compound; symmetry; theory; ε′(633 nm); dielectric loss factor ε″ at 633 nm wavelength
Zn9Ga2Al; P4/mmm; r2SCAN; -27; 11